Simulation summary

C8H8AgF3N4O3S [P-1] was studied in r2SCAN with spin–orbit coupling, where its valence spin splitting equals 0.00 meV, its valence spin splitting coefficient α equals 0.00 eV Å, its conduction spin splitting equals 0.00 meV and its conduction spin splitting coefficient α equals 0.00 eV Å.
Within r2SCAN with spin–orbit coupling, FrHg3F7 [C2/m] is found to have a valence spin splitting of 0.00 meV, a valence spin splitting coefficient α of 0.00 eV Å, a conduction spin splitting of 0.00 meV and a conduction spin splitting coefficient α of 0.00 eV Å.
KSe2Br4 [P1] was studied in r2SCAN with spin–orbit coupling, where its valence spin splitting equals 6 meV, its valence spin splitting coefficient α equals 0.05 eV Å and its conduction spin splitting equals 53 meV.
C11H16BrClNOPt [P-1] was studied in r2SCAN with spin–orbit coupling, where its valence spin splitting equals 0.00 meV, its valence spin splitting coefficient α equals 0.00 eV Å, its conduction spin splitting equals 0.00 meV and its conduction spin splitting coefficient α equals 0.00 eV Å.
Within r2SCAN with spin–orbit coupling, Rb3AlO3 [C2/m] is found to have a valence spin splitting of 0.00 meV, a valence spin splitting coefficient α of 0.00 eV Å, a conduction spin splitting of 0.00 meV and a conduction spin splitting coefficient α of 0.00 eV Å.
CsVO2(SeO3) [P21] was studied in r2SCAN with spin–orbit coupling, where its valence spin splitting equals 0.00 meV and its conduction spin splitting equals 0.00 meV.
Within r2SCAN with spin–orbit coupling, Ba2SiSe4 [Ama2] is found to have a valence spin splitting of 0.00 meV, a valence spin splitting coefficient α of 0.18 eV Å and a conduction spin splitting of 0.00 meV.
Within r2SCAN with spin–orbit coupling, RbC4N5 [P21/c] is found to have a valence spin splitting of 0.00 meV, a valence spin splitting coefficient α of 0.00 eV Å, a conduction spin splitting of 0.00 meV and a conduction spin splitting coefficient α of 0.00 eV Å.
MgInGaO4 [Imma] was studied in r2SCAN with spin–orbit coupling, where its valence spin splitting equals 0.00 meV, its valence spin splitting coefficient α equals 0.00 eV Å, its conduction spin splitting equals 0.00 meV and its conduction spin splitting coefficient α equals 0.00 eV Å.
AcSbBr6 [C2/m] was studied in r2SCAN with spin–orbit coupling, where its valence spin splitting equals 0.00 meV, its valence spin splitting coefficient α equals 0.00 eV Å, its conduction spin splitting equals 0.00 meV and its conduction spin splitting coefficient α equals 0.00 eV Å.
Within r2SCAN with spin–orbit coupling, C13H10N2O3 [P-1] is found to have a valence spin splitting of 0.00 meV, a valence spin splitting coefficient α of 0.00 eV Å, a conduction spin splitting of 0.00 meV and a conduction spin splitting coefficient α of 0.00 eV Å.
Within r2SCAN with spin–orbit coupling, C36H29N3O8 [P1] is found to have a valence spin splitting of 0.00 meV and a conduction spin splitting of 0.00 meV.